Calculated properties

TlAuI2Cl2 in C2/c was studied in r2SCAN+rVV10, where its energy above the convex hull equals 21 meV atom⁻¹, its atomization energy per atom equals 2.49 eV atom⁻¹, its density equals 6.22 g/cm³ and its DFT+SOC formation energy equals -0.516 eV atom⁻¹.
triclinic Na₂Cu₂Si₄O₁₁ in P-1, triclinic was studied in r2SCAN, where its energy above the convex hull equals 24 meV atom⁻¹, its atomization energy per atom equals 5.54 eV atom⁻¹ and its density equals 2.92 g/cm³.
orthorhombic NaScCl₄ in Pbcn, orthorhombic was studied in r2SCAN+rVV10, where its energy above the convex hull equals 1 meV atom⁻¹, its atomization energy per atom equals 4.16 eV atom⁻¹ and its density equals 2.35 g/cm³.
triclinic C₂S₇Cl₆ in P-1, triclinic was studied in r2SCAN+rVV10, where its energy above the convex hull equals 96 meV atom⁻¹, its atomization energy per atom equals 3.11 eV atom⁻¹ and its density equals 2.07 g/cm³.